Computed values

orthorhombic Sn2Te (Cmcm) by LDA -> density of states within about 0.2 eV of the Fermi energy 0.148 states/eV per atom
Bi3Se4 (R-3m), -1% biaxial strain in the (0001) plane by rev-vdW-DF2 -> density of states within about 0.2 eV of the Fermi energy 0.439 states/eV per atom, strain energy per atom 1.247 meV per atom, average in-plane stress (tensile positive) -0.609 GPa
tetragonal Ru4CuAl5 (P4/m) by vdW-DF2 -> density of states within about 0.2 eV of the Fermi energy 0.273 states/eV per atom
tetragonal Cu3AsS4, biaxially strained by +2.4% in the (100) plane, cell otherwise fixed by PBEsol -> density of states within about 0.2 eV of the Fermi energy 0.235 states/eV per atom, strain energy per atom 10.65 meV per atom, average in-plane stress (tensile positive) 3.946 GPa
orthorhombic MnFe2Ga3 (Cmmm) by PBEsol -> density of states within about 0.2 eV of the Fermi energy 0.776 states/eV per atom, spin polarization near E_F -60.81 %, largest atomic spin magnetic moment 2.362 Bohr magnetons
L12 tantalum trialuminide by r2SCAN+rVV10 -> density of states within about 0.2 eV of the Fermi energy 0.498 states/eV per atom, mean Fermi velocity ⟨v_F⟩ 6.067 10⁵ m/s, polarization-averaged intraband plasma energy 6.320 eV, orientationally averaged ρλ figure of merit 8.775 10⁻¹⁶ Ω m²
tetragonal Cu4Al (I4/m) by LAK -> density of states within about 0.2 eV of the Fermi energy 0.283 states/eV per atom
tetragonal ZrAgSn (I4mm), fixed ZrAgAl cell by r2SCAN -> density of states within about 0.2 eV of the Fermi energy 0.492 states/eV per atom, mean Fermi velocity ⟨v_F⟩ 5.164 10⁵ m/s, polarization-averaged intraband plasma energy 4.776 eV, ab-plane unscreened plasma frequency 5.310 eV, c-axis Drude plasma frequency 3.471 eV, orientationally averaged ρλ figure of merit 12.83 10⁻¹⁶ Ω m²
cubic Ru7Co (Fm-3m), (001) plane strained biaxially by -0.8% by WC -> density of states within about 0.2 eV of the Fermi energy 1.057 states/eV per atom
orthorhombic Co4Al3Ge (Pmmm), ε = -3% along [001], all other strain components zero by r2SCAN -> density of states within about 0.2 eV of the Fermi energy 0.375 states/eV per atom, spin polarization near E_F 60.60 %, largest atomic spin magnetic moment 0.595 Bohr magnetons
tetragonal SrRuSn3 (I4mm) by optB88-vdW -> density of states within about 0.2 eV of the Fermi energy 0.722 states/eV per atom
orthorhombic NbMo (Imma) by r2SCAN+SOC -> density of states within about 0.2 eV of the Fermi energy 0.579 states/eV per atom, mean Fermi velocity ⟨v_F⟩ 6.756 10⁵ m/s